Calculated properties

We ran PBEsol on monoclinic Y6P3TeS2 (space group C2/m) and found that its lowest zone-centre optic mode frequency (negative when imaginary) is 93.69 cm^-1.
We ran r2SCAN+U on Zn2Mn3O8 (space group C2/m) (at 600 K) and found that its median mean free path (MFP) of heat-conducting phonons is 31 nm, its median speed of heat-carrying phonons is 4.1 km/s and its median lifetime of heat-carrying phonons is 6.6 ps.
We ran LDA on cubic AgPd2Zn (space group Fm-3m) (initially in the Fm-3m phase) and found that its volume is 14.3 Å^3/atom.
When tetragonal Ba2Zn (space group I4/mmm) is calculated with HSE06, the DOS within ~0.2 eV of EF is 0.905 states/eV per atom and the avg. Fermi velocity vF is 4.703 10⁵ m/s.
We ran HSE06 on triclinic InSO3H (space group P-1) and found that its calculated energy gap is 3.16 eV.
We ran r2SCAN on monoclinic Pd5Sn (space group C2/m) and found that its perceptual lightness L* is 83, its a* coordinate in CIELAB color space is 0.00, its CIE 1976 b* coordinate is 4 and its C*ab is 5.
When Ba2PdPtAu6 (space group C2/m) is calculated with r2SCAN, the Ba 5d contribution to N(EF) in states per eV per Ba atom is 0.18, the Pd 4d contribution to N(EF) in states per eV per Pd atom is 0.21, the Pt 5d contribution to N(EF) in states per eV per Pt atom is 0.25 and the Au 5d contribution to N(EF) in states per eV per Au atom is 0.057.
We ran HSE06 on BaSiOSe2 (space group P212121) (on the lattice of SrSiOSe2) and found that its compression modulus is 39 GPa.
When an O_As center in orthorhombic Ga5As3S3 (space group Pmm2) (1c lattice site at (0.5, 0, 0.26) in reduced coordinates) is calculated with r2SCAN with HSE06 band edges, the trap level Et − Ev (+1/-1) is 0.89 eV and the trap depth Ec − Et (+1/-1) is 0.82 eV.
When tetragonal VSi2 (space group I4/mmm) is calculated with r2SCAN, the real part of the relative permittivity at 633 nm is 13 and the imaginary part of the dielectric constant at a wavelength of 633 nm is 8.6.
We ran r2SCAN on monoclinic Li2UZr2Se6 (space group C2/m) and found that its mean atoms-in-molecules (AIM) charge on Li is 0.91 e, its mean atoms-in-molecules (AIM) charge on U is 1.83 e, its mean atoms-in-molecules (AIM) charge on Zr is 1.91 e and its mean atoms-in-molecules (AIM) charge on Se is -1.25 e.
When a Te_i center in trigonal Na14Mg2Te9 (space group P-3) (optimal growth conditions for forming the defect) is calculated with r2SCAN+rVV10 with HSE06 band edges (remark: further charges may be stable), the formation energy for EF in the middle of the band gap is 0.87 eV.
We ran r2SCAN on the (101) facet of monoclinic Ag2CdGeTe2Se2 (space group C2) and found that its surface energy σ is 0.29 J/m2.
When rhombohedral Ti5In2C3 (space group R-3m) is calculated with r2SCAN, the Bader volume averaged over Ti sites is 9.7 Å³, the Bader volume averaged over In sites is 25.8 Å³ and the Bader volume averaged over C sites is 13.4 Å³.
We ran HSE06 with spin–orbit coupling on conduction electrons in tetragonal Sr2PdTiO6 (space group I4/m) and found that its absolute Seebeck coefficient S(T = 900 K) at doping level N = 1e+18 cm⁻³ is -702 μV/K, its absolute Seebeck coefficient S(T = 900 K) at doping level N = 1e+19 cm⁻³ is -504 μV/K, its absolute Seebeck coefficient S(T = 900 K) at doping level N = 1e+20 cm⁻³ is -308 μV/K and its absolute Seebeck coefficient S(T = 900 K) at doping level N = 1e+21 cm⁻³ is -126 μV/K.
We ran r2SCAN on orthorhombic NbCoAs2 (space group Pnma) and found that its formation energy from the elements is -0.47 eV per atom.
When tetragonal BaAgCu2F8 (space group I-4) is calculated with r2SCAN, the normalized volume derivative of the magnetic moment, (V/M)(dM/dV) is 0.22 and the B is 53.1 GPa.
We ran r2SCAN+rVV10 on monoclinic RbKFe2Se4 (space group C2) and found that its Nv at 300 K is 4.8e+19 cm^-3, its spacing between the uppermost valence band and the next one of like spin is 0.26 eV and its separation of the valence-band edges of the two spin channels is 0.02 eV.
We ran r2SCAN+rVV10 on monoclinic Rb2NaTlCl4 (space group P2/m) and found that its energy above the convex hull is 47 meV per atom, its cohesive energy is 3.23 eV per atom, its theoretical density is 3.61 g cm⁻³ and its SOC-corrected formation energy is -1.913 eV per atom.
When P3_121 IrGe4(10-11)/Pa-3 MgSe2(100) is calculated with r2SCAN+rVV10, the shortest distance across the interface is 2.38 Å and the interface dipole is -0.325 eV.
We ran HSE06 with spin–orbit coupling on electrons in NaC3H2O3N3·H2O (space group P-1) (remark: The electrons are so heavy that they may hop rather than move in bands, which the calculation assumes) and found that its absolute Seebeck coefficient S(T = 300 K) at doping level N = 1e+18 cm⁻³ is -687 μV/K, its absolute Seebeck coefficient S(T = 300 K) at doping level N = 1e+19 cm⁻³ is -489 μV/K, its absolute Seebeck coefficient S(T = 300 K) at doping level N = 1e+20 cm⁻³ is -290 μV/K and its absolute Seebeck coefficient S(T = 300 K) at doping level N = 1e+21 cm⁻³ is -88 μV/K.
When monoclinic In2Al4PSb5 (space group Cm) ((001) in-plane biaxial strain of -1.2%) is calculated with PBEsol+D3, the calculated energy gap is 0.45 eV.
When orthorhombic CaSn3Se4 (space group Cmmm) is calculated with r2SCAN+rVV10, the first-neighbor distance r(Ca–Se) is 2.96 Å and the first-neighbor distance r(Sn–Se) is 2.99 Å.
When Cs3KRu2O8 (space group P-3m1) is calculated with r2SCAN shifted to the HSE06 gap, the calculated E_onset − Eg is 0.01 eV, the E_onset (direct absorption, α = 10/μm) is 3.55 eV, the 589 nm absorption coefficient due to k-conserving transitions is 0.00 per μm and the limiting efficiency of a 0.5-micrometre-thick solar cell based on the direct absorption spectrum is 5.6 %.
We ran r2SCAN on monoclinic CuV(PO4)2 (space group P2_1/m) and found that its centroid of the Cu-projected phonon DOS is 192 cm^-1, its centroid of the V-projected phonon DOS is 325 cm^-1, its centroid of the P-projected phonon DOS is 621 cm^-1 and its centroid of the O-projected phonon DOS is 520 cm^-1.
When Ca3Ga4O9 (space group Cmm2) is calculated with r2SCAN, the calculated energy gap is 3.37 eV.
We ran r2SCAN+rVV10 on orthorhombic Cu2CdSnTe2Se2 (space group Fmm2) and found that its formation energy from the elements is -0.32 eV per atom.
When Ca2La (space group C2/m) is calculated with r2SCAN, the magnetic moment per atom is 0.00 μ_B/atom.
We ran HSE06 on a neutral V_Ga center (next to 6 Cu) in trigonal Hf2NiCu3Ga2 (space group P3m1) (32 atoms per supercell, pure elements as reference) (remark: doubtful: it includes the strain energy of another functional's geometry) and found that its defect formation energy is 2.65 eV.
We ran r2SCAN on tetragonal Nb4MnRh5 (space group P4/mmm) and found that its Nb 4d contribution to N(EF) in states per eV per Nb atom is 1.00, its Mn 3d contribution to N(EF) in states per eV per Mn atom is 0.30 and its Rh 4d contribution to N(EF) in states per eV per Rh atom is 0.47.
We ran r2SCAN with spin–orbit coupling on C2H4ONF (space group P-1) and found that its valence-band spin-splitting energy is 0.00 meV, its VB spin-splitting coefficient α is 0.00 eV Å, its energy separation of the spin-split conduction bands is 0.00 meV and its spin-splitting strength α in the conduction band is 0.00 eV Å.
When monoclinic La2PaPuN6 (space group P2_1/c) is calculated with r2SCAN shifted to the HSE06 gap, the zero-frequency electronic refractive index is 3.11, the optical dielectric constant is 9.69, the n(589 nm) is 3.71, the Δn (long-wavelength limit) is 0.057, the 589 nm birefringence is 0.044 and the E_onset (direct absorption, α = 1/μm) is 2.16 eV.